DFT results

Within r²SCAN+rVV10, K3Sr2NpSe6 (space group C2/m) is found to have an E_f of -1.8 eV/atom.
Within r2SCAN meta-GGA, Ba4Al3Si (space group Pmm2) is found to have an E_f of -0.3 eV/atom.
WTeSe3I (space group P-1) was studied in r²SCAN+rVV10, where its E_f equals -0.3 eV/atom.
Within r2SCAN meta-GGA, Y2Pd4AlSn3 (space group P-4m2) is found to have an E_f of -0.8 eV/atom.
Nb2PbC (space group P63/mmc) was studied in AM05 (remark: doubtful: it includes the strain energy of another functional's geometry), where its E_f equals -0.3 eV/atom.
Within r2SCAN meta-GGA, Ti2BeGe3Te (space group P4/nmm) is found to have an E_f of -0.4 eV/atom.
ScTiNi4 (space group F-43m) was studied in r2SCAN meta-GGA, where its E_f equals -0.4 eV/atom.
ScO2H (space group R-3m) was studied in r2SCAN meta-GGA, where its E_f equals -2.7 eV/atom. Experiment gives ScO2H (orthorhombic) a formation enthalpy of -1093.3 kJ/mol (298 K).
AgCuIn (space group P-6m2) was studied in PET-MAD-S 1.6 (machine-learned potential), where its E_f equals 0.1 eV/atom.
Within HSE06 hybrid DFT, NdPaC2 (space group R-3m) is found to have an E_f of -0.4 eV/atom.
Within r²SCAN+rVV10, PaI4Cl (space group I4/m) is found to have an E_f of -1.2 eV/atom.
Nd10OSe14 (space group I41/acd) was studied in B3LYP, where its E_f equals -2.3 eV/atom.
AgTi4Se8 (space group R-3m) was studied in r2SCAN meta-GGA, where its E_f equals -1.2 eV/atom.
Within DFT (PBEsol), AgCd2GaTe4 (space group Pm) is found to have an E_f of -0.2 eV/atom.
YMg4Pd5 (space group P4/mmm) was studied in r2SCAN meta-GGA, where its E_f equals -0.7 eV/atom.
Within DFT-LDA, Ni3InAl2 (space group P4/mmm) (remark: doubtful: it includes the strain energy of another functional's geometry) is found to have an E_f of -0.5 eV/atom.